- SrEr$_2$O$_4$ (space group Pnma): r2SCAN meta-GGA Pugh's ratio B/G 1.76, longitudinal speed of sound 5.33 km s⁻¹, shear wave velocity 3.03 km s⁻¹, average sound speed v$_{avg}$ 3.36 km s⁻¹, characteristic Debye temperature Θ 414 K, minimum lattice thermal conductivity 1.1 W/m-K
- In2Ga2AlAs5 (space group I-4m2), on the lattice of In2Ga2AlSb5: DFT (PBEsol) softest optical mode frequency at q = 0 (negative if unstable) 43.58 cm^-1
- Ti$_3$InZn$_2$ (space group P4/mmm): r2SCAN meta-GGA bulk resistivity × MFP, c direction 20.71 10⁻¹⁶ Ω m²
- Bi$_2$Mo$_3$O$_{12}$ (space group P2$_1$/c), F on the O site, Wyck. 4e, frac. coords 0.38 0.21 0.43, defect's lowest-energy growth limit: r2SCAN with HSE06 band edges (remark: further charges may be stable) ΔH$_f$ (E$_F$ = E$_{VBM}$ + E$_g$/2) -0.21 eV
- K$_2$TlZn$_2$F$_7$ (space group I4/mmm): r2SCAN meta-GGA m$_h$* (ab plane) 1.1 m₀
- RuGa$_2$ (space group Fm$\bar{3}$m): r2SCAN+rVV10 density 8.11 g/cm^3, atomization energy per atom 4.38 eV/atom, D(E$_F$) 0.42 per eV per atom
- Mn$_2$Be(321) surface (space group I4/mcm): r2SCAN meta-GGA surface energy per unit area 2.33 J m⁻²
- magnesium fluoride (100)/barium orthostannate (001) heterojunction: r2SCAN+rVV10 with HSE06 band edges barrier height for holes going from MgF$_2$ to Ba$_2$SnO$_4$ -4.52 eV, barrier height for electrons going from Ba$_2$SnO$_4$ to MgF$_2$ 0.689 eV